## triclinic nickel vanadium fluoride (NiVF6) [P-1, No. 2]
r2SCAN+U results
energy offset ΔE to the next same-spin valence band: 1.33 eV

## AgCrSe2 [R3m]
r2SCAN results
F_vib(50 K): 26 meV per atom
F_vib(100 K): 19 meV per atom
F_vib(200 K): -6 meV per atom
F_vib(298 K): -43 meV per atom
F_vib(600 K): -198 meV per atom
F_vib(1000 K): -463 meV per atom

## rhombohedral sodium zinc arsenide (NaZn4As3) [R-3m, No. 166]
r2SCAN results
effective mass of conduction electrons within the a–b plane: 0.22 m_e
me* along c: 0.38 m_e

## cubic Mg-Ir-Pd-Al compound MgIrPdAl [F-43m, No. 216]
r2SCAN results
remark: metallic, and in good metals electrons carry most of the heat
bulk modulus divided by modulus of rigidity: 3.11
longitudinal speed of sound: 4.89 km/s
S-wave velocity VS: 2.32 km/s
average sound velocity: 2.61 km/s
ΘD: 320 K
glass limit of κ_lat: 0.90 W m-1 K-1

## trigonal Fe-Pd-Ni compound FePdNi4 [P-3m1, No. 164], m/n superlattice, m = 2, n = 2
PBEsol results
remark: doubtful
electronic density of states near the Fermi level (within about 0.4 eV): 1.328 states/eV per atom
near-EF spin polarization: -55.94 %
largest local spin magnetic moment μ_spin: 2.524 Bohr magnetons

## cubic barium zirconium titanium oxide (Ba2ZrTiO6) [Fm-3m, No. 225]
r2SCAN results
rigidity modulus: 108 GPa
elastic modulus (E): 267 GPa
Poisson ratio (ν): 0.24
ρ: 6.16 g/cm3
bulk modulus: 172 GPa
universal anisotropy index A^U: 0.00

## double perovskite La2LiNbO6
r2SCAN results
electron DOS effective mass: 2.8 m_e
300 K effective density of conduction-band states NC: 1.2e+20 cm^-3
energy difference between the first and second conduction bands: 0.14 eV
mh*: 4.3 m_e
m*_DOS,h: 12 m_e
300 K effective density of valence-band states NV: 9.9e+20 cm^-3

## trigonal BaLi2MgO8P2 [P-3, No. 147], n-type carriers
r2SCAN + SOC results
maximum power factor divided by relaxation time at 300 K: 13 ×10¹⁰ W/(m K² s)
maximum power factor divided by relaxation time at 600 K: 36 ×10¹⁰ W/(m K² s)
maximum power factor divided by relaxation time at 900 K: 54 ×10¹⁰ W/(m K² s)

## monoclinic Br4Cl2K2W [C2/m, No. 12]
HSE06 results
calculated Eg (direct): 1.50 eV

## tetragonal Mg4SSe2Te [P-4m2, No. 115], n-type carriers
r2SCAN + SOC results
S (900 K, doping 1e+18 cm⁻³): -464 μV/K
S (900 K, doping 1e+19 cm⁻³): -271 μV/K
S (900 K, doping 1e+20 cm⁻³): -123 μV/K

## monoclinic strontium bismuth oxide (SrBiO3) [C2/m, No. 12], n-type carriers
HSE06 + SOC results
maximum power factor divided by relaxation time at 300 K: 5.0 ×10¹⁰ W/(m K² s)
maximum power factor divided by relaxation time at 600 K: 18 ×10¹⁰ W/(m K² s)
maximum power factor divided by relaxation time at 900 K: 35 ×10¹⁰ W/(m K² s)

## rhombohedral copper scandium sulfide (Cu3ScS3) [R-3, No. 148], n-type carriers
HSE06 + SOC results
S (600 K, doping 1e+18 cm⁻³): -705 μV/K
S (600 K, doping 1e+19 cm⁻³): -507 μV/K
S (600 K, doping 1e+20 cm⁻³): -311 μV/K
S (600 K, doping 1e+21 cm⁻³): -132 μV/K